- brookite (TiO2), temperature: 300 K: r²SCAN cubic forces at classical thermal displacements percent of harmonic 13, four phonon percent of heat carrying phonons scattering 6, tunnelling percent of conductivity 18
- InMgLiCl6 in P-31c: r²SCAN energy above hull 16 meV/atom, cohesive energy 3.29 eV/atom, density 2.91 g/cm³
- akimotoite (MgSiO3) in R-3, Mg antisite on the Si site (MgSi), at the allowed chemical potentials that minimize its formation energy: r2SCAN with HSE06 band edges (remark: further charges may be stable) formation energy with Fermi level at valence band top (charge -1) 5.42 eV, formation energy with Fermi level at valence band top (charge -2) 8.36 eV
- Ga3ZnRh4La2 in P-4m2: r²SCAN interband ε2 (0.5 eV) 56, interband ε2 (0.75 eV) 45, interband ε2 (1 eV) 43, interband ε2 (1.25 eV) 33, interband ε2 (1.5 eV) 28, interband ε2 (2 eV) 21
- Al2Zn2La in P4/nmm: r²SCAN interband ε2 (3 eV) 17, interband ε2 (5 eV) 8.4
- LaVO2(IO3)4·H2O in P2_1: r2SCAN shifted to the HSE06 gap onset of direct absorption at 1 per μm 4.35 eV, calculated onset above band gap 0.05 eV, onset of direct absorption at 10 per μm 4.77 eV, direct absorption at 589 nm 0.00 per μm, efficiency of an ideal solar cell 0.5 μm thick by direct absorption 0.0 %
- CaNi(SO4)2 in C2/m: HSE sizes of the largest moments within atomic spheres (Ni) 1.75 μB
- Zn4TeSe3 in R3m, vacant Se site (VSe), 3a site (0, 0, 0.56), most favorable growth conditions for the defect: r2SCAN+rVV10 with HSE06 band edges (remark: further charges may be stable) formation energy with Fermi level at valence band top (charge +2) 1.39 eV, formation energy with Fermi level at valence band top (charge +1) 2.30 eV, formation energy with Fermi level at valence band top (charge 0) 2.29 eV, formation energy with Fermi level at valence band top (charge -1) 3.72 eV, formation energy with Fermi level at valence band top (charge -2) 4.82 eV, formation energy with Fermi level at valence band top (charge -3) 7.27 eV
- RhBaSbO6 in P312: r²SCAN (remark: without LO-TO splitting) highest zone-center phonon 653 cm-1
- (V0.875Ga0.125)2O3 in C2/c, chemically disordered alloy: r2SCAN+U mean nearest neighbour distances (V–O) 2.03 Å, mean nearest neighbour distances (Ga–O) 2.02 Å
- SnBiLaO6 in P-31c: r²SCAN shear modulus 51.1 GPa, Young's modulus 135 GPa, Poisson ratio 0.32, density 6.92 g/cm³, hydrostatic bulk modulus 123 GPa, universal anisotropy index 0.67
- C10H9N3O2 in P2_1: HSE calculated band gap 4.7 eV